Formula & Space group & Method & Remark & Result \\
\hline
hexagonal ordered TlI0.5Br0.5 & P6_3/mmc & r2SCAN+rVV10 & - & unit cell volume 312.2 Å³; number of atoms in the cell 8; volume per atom 39.03 Å³ \\
orthorhombic SnAu3Sb2 & Fmmm & HISS & - & unit cell volume (24 atoms) 554.6 Å³ \\
InAlPAs & R3m & DFT (PBE) & - & unit cell volume (hexagonal axes, 12 atoms) 298.7 Å³ \\
CrMn2Pd & Fm-3m & PET-OMat-S (machine-learned potential) & - & unit cell volume (16 atoms) 229.1 Å³; volume per atom 14.32 Å³ \\
rhombohedral CuRh3WTa & R3m & MACE-MPA-0 (machine-learned potential) & - & unit cell volume (hexagonal axes) 266.8 Å³; number of atoms in the cell 18 \\
Sr3PbTi2O9 & P4/mmm & PBE+U & - & unit cell volume (Z = 1) 204.4 Å³ \\
monoclinic NiZr2Si2 & C2/m & DFT (PBEsol) & - & unit cell volume (Z = 4) 314.1 Å³ \\
orthorhombic Li3InO2 & Cmce & SevenNet-0 (machine-learned potential) & doubtful: it relaxed to a cell whose proportions differ from the given one's by over 8% & unit cell volume 325.7 Å³; number of atoms in the cell 24 \\
monoclinic Be2Zr3B4 & C2/m & DFT (r2SCAN) & - & unit cell volume 201.4 Å³; number of atoms in the cell 18; volume per atom 11.19 Å³ \\
orthorhombic Re2U & - & DFT (PBE) & - & unit cell volume (24 atoms) 435.1 Å³; volume per atom 18.13 Å³ \\
ZrS2 & Fm-3m & DFT (PBEsol) & - & unit cell volume 237.2 Å³; number of atoms in the cell 12 \\
trigonal CrYSeO6 & P-31c & PBE+U & - & unit cell volume 213.3 Å³; number of atoms in the cell 18 \\
orthorhombic NiSbAs & Pmn2_1 & MS1 & - & unit cell volume 109.4 Å³; number of formula units Z 2 \\
hexagonal BiPdTh & P-62m & r2SCAN+rVV10 & - & unit cell volume 225.9 Å³; number of formula units Z 3 \\
trigonal InGaAsSb & P3m1 & DFT (PBE) & - & unit cell volume 119.4 Å³; number of formula units Z 1 \\
AlB2-type chromium diboride & - & DFT (r2SCAN) & - & unit cell volume 23.49 Å³; number of formula units Z 1 \\